| compound | case | theory | remark | result |
|---|---|---|---|---|
| O60Al40 glass | Fe substituting for Al (Fe_Al), site-averaged, EF at the VBM, referenced to bcc Fe and fcc Al | r²SCAN | the same calculation in HSE06 failed its lab check; a learned potential made the glass | formation energy in charge state +1 4.00 eV; formation energy in charge state 0 4.45 eV; formation energy in charge state -1 7.48 eV; formation energy in charge state -2 12.27 eV |
| rock-salt LiBr | neutral Br monovacancy (V_Br), charge state 0, unpaired electrons: 1 | RPA+ on r²SCAN's orbitals | this method missed its lab check | formation energy with respect to 1/2 Br2 in the gas phase 4.73 eV |
| amorphous GeO2 | Hf on Ge's site, mean over sites, Fermi level at the valence band's top, against hcp Hf and Ge | r²SCAN | the same calculation in HSE06 failed its lab check; a learned potential made the glass | formation energy in charge state +1 -5.19 eV; formation energy in charge state 0 -5.08 eV |
| N57.14Si42.86 glass | Tl substituting for Si (Tl_Si), average over sites, Fermi level at the valence band maximum, relative to hcp Tl and Si | r²SCAN | the same calculation in HSE06 failed its lab check in oxides; a learned potential made the glass | formation energy in charge state 0 6.82 eV; formation energy in charge state -1 7.05 eV; formation energy in charge state -2 9.55 eV; formation energy in charge state -3 11.77 eV |
| O66.67Si33.33 glass | interstitial H (H_i), site average at EF = Ev, μ from the H2 molecule | HSE | this method failed its lab check; a learned potential made the glass; HSE06 spreads holes too much in silica | formation energy in charge state +1 -2.94 eV; formation energy in charge state 0 2.17 eV; formation energy in charge state -1 6.29 eV |
| O66.67Zr33.33 glass | Mg substituting for Zr (Mg_Zr), site average, Fermi energy at the valence band edge, μ_Mg from hcp Mg, μ_Zr from ω-Zr | r²SCAN | the same calculation in HSE06 failed its lab check; a learned potential made the glass | formation energy in charge state 0 6.31 eV; formation energy in charge state -1 7.25 eV; formation energy in charge state -2 7.68 eV |